Q: What does r2SCAN give for Zr7Pd3 (P63mc)?
A: The E above hull is 55 meV atom⁻¹, the cohesion energy is 5.60 eV per atom, the Fermi-level density of states is 0.97 per eV per atom, the band-structure Sommerfeld coefficient γ_band is 22.8 mJ/(mol K²) and the density is 7.46 g cm⁻³.
Experiment gives Zr0.7Pd0.3 (alloy, amorphous) a Sommerfeld coefficient of 4.664 mJ/(mol K²) (normal state above Tc; total linear term, includes about 2% from tunnelling states, low-temperature specific heat) and a density of 7.86 g/cm³.

Task: estimate the r2SCAN result for Ag2TeO4 (Pbam).
Answer: E above hull 44 meV atom⁻¹, cohesion energy 3.40 eV per atom, Fermi-level density of states 0.03 per eV per atom, band-structure Sommerfeld coefficient γ_band 0.56 mJ/(mol K²), density 7.17 g cm⁻³ and formation energy E_f calculated with spin–orbit coupling (SOC) -0.623 eV per atom